r²SCAN+rVV10 predicts that BeMg$_{2}$Cl$_{6}$ (space group C2/c, monoclinic) has an electron mass (at 9° from c) of 0.47 m_e and an electron mass (across that direction) of 0.45 m_e.
r²SCAN+rVV10 predicts that Ta$_{2}$Cu$_{3}$K$_{3}$S$_{8}$ (space group C2/c, monoclinic) has an electron mass (along b) of 2.2 m_e, an electron mass (at 10° from the normal to the bc plane) of 4.1 m_e and an electron mass (at 10° from c) of 16 m_e.
r²SCAN+rVV10 gives Rb2SeI4 (space group I4/mmm) an electron mass (in the ab plane) of 0.34 m_e and an electron mass (along c) of 48 m_e.
r²SCAN+rVV10 predicts that AuPCl$_{4}$ (space group P2$_{1}$/c, monoclinic) has an electron mass (at 2° from the normal to the ab plane) of 0.53 m_e, an electron mass (along b) of 1.5 m_e and an electron mass (at 2° from a) of 3.6 m_e.
r²SCAN+U predicts that Mn2Ti2O7 (space group C2/m) has an electron mass (at 3° from a) of 1.1 m_e, an electron mass (along b) of 1.8 m_e and an electron mass (at 3° from the normal to the ab plane) of 6.0 m_e.
r²SCAN+rVV10 gives CaBiO$_{5}$N (space group Imm2, orthorhombic) an electron mass (along b) of 0.85 m_e, an electron mass (along c) of 0.99 m_e and an electron mass (along a) of 1.9 m_e.
r²SCAN+U gives layered lithium iron(III) oxide an electron mass (in the ab plane) of 1.4 m_e.
r²SCAN+rVV10 predicts that U$_{2}$CeRb$_{2}$Se$_{6}$ (space group C2/m, monoclinic) has an electron mass (along b) of 0.81 m_e and an electron mass (along a) of 1.8 m_e.
r²SCAN+rVV10 predicts that OsLiCsCl$_{6}$ (space group P312, trigonal) has an electron mass (in the ab plane) of 6.0 m_e and an electron mass (along c) of 9.9 m_e.
r²SCAN+rVV10 gives CdAgCl$_{4}$ (space group P2$_{1}$/c, monoclinic) an electron mass (at 21° from the normal to the bc plane) of 7.0 m_e, an electron mass (along b) of 14 m_e and an electron mass (at 2° from [10−1]) of 19 m_e.
r2SCAN predicts that Ca2AgNpO6 (space group C2/m) has an electron mass (along c) of 2.1 m_e and an electron mass (along b) of 2.8 m_e.
r²SCAN+rVV10 gives C15H13N3O2S (space group P-1) an electron mass (at 2° from a) of 5.5 m_e.
r2SCAN gives Ra3SrCa2Mo2O12 (space group P-4m2) an electron mass (in the ab plane) of 0.93 m_e and an electron mass (along c) of 1.0 m_e.
r²SCAN+rVV10 gives C$_{16}$H$_{28}$N$_{10}$O$_{10}$Zn (space group P$\bar{1}$, triclinic) an electron mass (at 10° from a) of 7.5 m_e and an electron mass (at 4° from b) of 37 m_e.
r²SCAN+U gives CoLaBaO$_{4}$ (space group P2$_{1}$2$_{1}$2$_{1}$, orthorhombic) an electron mass (along a) of 10 m_e, an electron mass (along b) of 30 m_e and an electron mass (along c) of 35 m_e.
r²SCAN+rVV10 predicts that V$_{2}$O$_{5}$ (vanadia) (space group Pnma, orthorhombic) has an electron mass (along b) of 1.9 m_e, an electron mass (along a) of 3.8 m_e and an electron mass (along c) of 34 m_e.
r2SCAN gives UAg$_{2}$CaS$_{4}$ (space group Cm, monoclinic) an electron mass (along b) of 3.9 m_e, an electron mass (at 6° from the normal to the bc plane) of 6.8 m_e and an electron mass (at 6° from c) of 8.2 m_e.
r²SCAN+rVV10 predicts that Cs2CaCd2Se4 (space group C2/m) has an electron mass (along b) of 0.23 m_e, an electron mass (at 2° from a) of 0.25 m_e and an electron mass (at 2° from the normal to the ab plane) of 0.33 m_e.
r²SCAN+rVV10 predicts that FrICl2 (space group R-3m) has an electron mass (in the ab plane) of 3.8 m_e and an electron mass (along c) of 0.40 m_e.
r2SCAN predicts that AgCuF3 (space group P21/c) has an electron mass (at 4° from the normal to the ab plane) of 6.8 m_e, an electron mass (at 4° from a) of 15 m_e and an electron mass (along b) of 17 m_e.
r²SCAN+U+rVV10 predicts that SnMn$_{2}$Tl$_{3}$Br$_{9}$ (space group P$\bar{3}$m1, trigonal) has an electron mass (in the ab plane) of 0.37 m_e and an electron mass (along c) of 0.35 m_e.
r²SCAN+U gives CoZnCa$_{3}$O$_{6}$ (space group C2/c, monoclinic) an electron mass (along b) of 7.2 m_e and an electron mass (normal to the bc plane) of 8.7 m_e.
r2SCAN predicts that WGdO$_{4}$I (space group C2/m, monoclinic) has an electron mass (at 10° from a) of 3.5 m_e, an electron mass (along b) of 3.8 m_e and an electron mass (at 10° from the normal to the ab plane) of 10 m_e.
r²SCAN+rVV10 predicts that Al$_{2}$HgTe$_{3}$Se (space group P1, triclinic) has an electron mass (at 5° from [110]) of 0.16 m_e, an electron mass (at 17° from [1−10]) of 0.24 m_e and an electron mass (at 16° from the normal to the ab plane) of 0.30 m_e.